Calculated properties

With DFT-r2SCAN, we obtain for YNiB4 [Cmmm] an interband ε2 averaged over 800–2500 nm of 22.
With DFT-r2SCAN, we obtain for AuBaO2 [P63/mmc, No. 194] an unsigned quadrupole coupling constant (QCC) of O of 2.85 MHz and a max. NQR freq. (O) of 0.855 MHz.
With r²SCAN+rVV10 with HSE06 band edges, we obtain for vanadium replacing Mg in Mg3Te4Zn [P-43m, No. 215] an E_ZPL (electron capture, initial charge +1) of 1.61 eV, a lattice reorganization energy λ (e⁻ capture, initial q = +1) of 0.30 eV, an avg. phonon energy (e⁻ capture at q = +1) of 22 meV, a lower limit of the Huang-Rhys parameter for electron capture at q = +1 of 13.7, a classical electron capture barrier for charge state +1 of 1.46 eV and a PL band maximum ħω_max for radiative capture of a CBM electron in charge state +1 of 1.31 eV.
With DFT-HSE06, we obtain for Mg2SnGeO6 [R3] (remark: doubtful: it includes the strain energy of another functional's geometry) a ΔE_mix vs. R-3 MgGeO3 and R-3 MgSnO3 of 12.52 meV per atom.
With DFT-r2SCAN, we obtain for Ga3RhSr4 [Pmm2, No. 25] a C44 of 21.8 GPa, a C55 of 17.1 GPa and a C66 of 24.5 GPa.
With r²SCAN+rVV10 with HSE06 band edges, we obtain for a Hg monovacancy in Hg2MgTe3 [Cc, No. 9] (Wyckoff position 4a at (0.0, 0.42, 1.0), chemical potentials most favourable to the defect) (remark: further charges may be stable) a defect formation energy of the +2 charge state for EF at the valence band edge of 1.56 eV, a defect formation energy of the 0 charge state for EF at the valence band edge of 1.61 eV and a defect formation energy of the -2 charge state for EF at the valence band edge of 2.30 eV.
With r²SCAN + spin-orbit coupling, we obtain for CoRhSb2Ti2 [Pm, No. 6] a VB spin splitting of 0.00 meV, a conduction band spin-splitting energy of 0.00 meV and a k-linear conduction-band spin-splitting coefficient of 0.06 eV Å.
With PET-OMat-S (machine-learned potential), we obtain for Ga2In3N7Sc2 [I4mm, No. 107] (P = 2 GPa) a V/N of 11.7 Å³/atom.